Computed values

r²SCAN+U gives a monoclinic Sr₃Ti₂VO₉(110) slab in No. 12 (half a layer of O termination above SrTiO, from the bulk band edges) an E_vac − E_CBM of 4.69 eV.